DFT results

r2SCAN predicts that RbTlV2O6 (C2/c) has a cell volume per atom of 18 A^3/atom. PBEsol predicts that Mo₄Ni (#69) has a cell volume per atom of 14 A^3/atom. HSE06 predicts that ordered Mg₀.₅Zn₀.₅SiP₂ (#82) has a calculated min. direct gap of 2.01 eV, a crystallographic density Dx of 2.80 g/cc and an E_compound − E_competing phases of 13 meV atom⁻¹. SCAN predicts that RuNiGeSi (P21) has a calculated band-gap energy of 0.0 eV.